Calculated properties

Ag2HgSiS4 (Pmn2_1, orthorhombic), vacancy on the silicon sublattice (VSi), in the growth limit that most favours this defect by r2SCAN with HSE06 band edges (remark: further charges may be stable) → formation energy with Fermi level in mid gap 1.89 eV
CaMg2In5 (I4/mmm, tetragonal) by DFT (r2SCAN) → width of hyperbolic range 0.00 eV, mean interband ε2 from 800 to 2500 nm 62
CdZnTe2 (P-4m2, tetragonal) by HSE06+SOC → undoped carriers of each sign (900 K) 1.1e+15 per cm³
K2TeCl4 (I4/mmm, tetragonal) by SevenNet-l3i5 (machine-learned potential) → lowest optical phonon at the zone centre (negative if imaginary) 49.69 cm⁻¹